First-principles data

BaHBr (P4/nmm), at 300 K by r2SCAN+rVV10 -> a-axis lattice thermal conductivity 4.0 W/m·K, lattice thermal conductivity κl in the b direction 4.0 W/m·K, κL along c 2.7 W/m·K
GaSiAsS (P3m1), at T = 600 K by r2SCAN+rVV10 -> a-axis lattice thermal conductivity 20 W/m·K, lattice thermal conductivity κl in the b direction 20 W/m·K, κL along c 1.2 W/m·K
Gd3SbO7 (Cmcm), at 300 K by r²SCAN -> a-axis lattice thermal conductivity 1.8 W/m·K, lattice thermal conductivity κl in the b direction 1.6 W/m·K, κL along c 2.7 W/m·K
AlO(OH) (Pmn21), at 600 K by r²SCAN -> κL 13 W/m·K, isotopically pure lattice thermal conductivity 13 W/m·K, lattice thermal conductivity of a polycrystal with 100 nm grains 11 W/m·K, phonon thermal diffusivity Dph 2.8 mm²/s, CV per unit volume 4.44 MJ/(m³ K), heat-capacity-weighted anharmonic phonon linewidth as a percentage of frequency 2.2
Y₂O₃ (R3̄c), at T = 300 K by r²SCAN -> κL 13 W/m·K, isotopically pure lattice thermal conductivity 13 W/m·K, lattice thermal conductivity of a polycrystal with 100 nm grains 7.0 W/m·K, phonon thermal diffusivity Dph 5.6 mm²/s, CV per unit volume 2.32 MJ/(m³ K), heat-capacity-weighted anharmonic phonon linewidth as a percentage of frequency 1.6; vs measured: Y2O3 (Ia-3): thermal conductivity 13.5 W/(m K) (approximate value)
Ca3UO6 (R-3), at 300 K by r²SCAN -> κL 6.2 W/m·K, isotopically pure lattice thermal conductivity 6.2 W/m·K, lattice thermal conductivity of a polycrystal with 100 nm grains 3.9 W/m·K, phonon thermal diffusivity Dph 2.8 mm²/s, CV per unit volume 2.21 MJ/(m³ K), heat-capacity-weighted anharmonic phonon linewidth as a percentage of frequency 1.6
BaMg₃C₄O₁₂ (R32), at T = 300 K by r²SCAN -> a-axis lattice thermal conductivity 2.7 W/m·K, lattice thermal conductivity κl in the b direction 2.7 W/m·K, κL along c 2.4 W/m·K
WNd₂O₆ (P2₁2₁2₁), at T = 300 K by r²SCAN -> κL 3.0 W/m·K, isotopically pure lattice thermal conductivity 3.0 W/m·K, lattice thermal conductivity of a polycrystal with 100 nm grains 2.0 W/m·K, phonon thermal diffusivity Dph 1.3 mm²/s, CV per unit volume 2.27 MJ/(m³ K), heat-capacity-weighted anharmonic phonon linewidth as a percentage of frequency 2.3
NiCoTe₂O₆ (C2), at T = 600 K by r2SCAN+U -> κL 1.5 W/m·K, isotopically pure lattice thermal conductivity 1.5 W/m·K, lattice thermal conductivity of a polycrystal with 100 nm grains 1.3 W/m·K, phonon thermal diffusivity Dph 0.55 mm²/s, CV per unit volume 2.70 MJ/(m³ K), heat-capacity-weighted anharmonic phonon linewidth as a percentage of frequency 6.6
PtNiF₆ (R3̄), at T = 300 K by r2SCAN+U -> a-axis lattice thermal conductivity 10 W/m·K, lattice thermal conductivity κl in the b direction 10 W/m·K, κL along c 14 W/m·K
NbMnO₄ (C2/m), at T = 300 K by r2SCAN+U -> κL 7.7 W/m·K, isotopically pure lattice thermal conductivity 7.7 W/m·K, lattice thermal conductivity of a polycrystal with 100 nm grains 5.2 W/m·K, phonon thermal diffusivity Dph 3.2 mm²/s, CV per unit volume 2.43 MJ/(m³ K), heat-capacity-weighted anharmonic phonon linewidth as a percentage of frequency 2.0
Mn₃Mg₂O₈ (C2/m), at T = 600 K by r2SCAN+U -> a-axis lattice thermal conductivity 6.1 W/m·K, lattice thermal conductivity κl in the b direction 9.2 W/m·K, κL along c 10 W/m·K
AgZnGaS3 (Cm), at 300 K by r²SCAN -> a-axis lattice thermal conductivity 2.6 W/m·K, lattice thermal conductivity κl in the b direction 3.7 W/m·K, κL along c 2.7 W/m·K
In2TeSe2 (C2/m), at 300 K by r2SCAN+rVV10 -> κL 1.3 W/m·K, isotopically pure lattice thermal conductivity 1.3 W/m·K, lattice thermal conductivity of a polycrystal with 100 nm grains 1.1 W/m·K, phonon thermal diffusivity Dph 0.93 mm²/s, CV per unit volume 1.37 MJ/(m³ K), heat-capacity-weighted anharmonic phonon linewidth as a percentage of frequency 4.3
In₆PtSi₂O₉ (Fm3̄m), at T = 600 K by r²SCAN -> κL 1.6 W/m·K, isotopically pure lattice thermal conductivity 1.6 W/m·K, lattice thermal conductivity of a polycrystal with 100 nm grains 1.4 W/m·K, phonon thermal diffusivity Dph 0.57 mm²/s, CV per unit volume 2.79 MJ/(m³ K), heat-capacity-weighted anharmonic phonon linewidth as a percentage of frequency 7.9
W₂Ag₂O₇ (P1̄), at T = 300 K by r²SCAN -> κL 1.2 W/m·K, isotopically pure lattice thermal conductivity 1.2 W/m·K, lattice thermal conductivity of a polycrystal with 100 nm grains 1.1 W/m·K, phonon thermal diffusivity Dph 0.50 mm²/s, CV per unit volume 2.35 MJ/(m³ K), heat-capacity-weighted anharmonic phonon linewidth as a percentage of frequency 4.7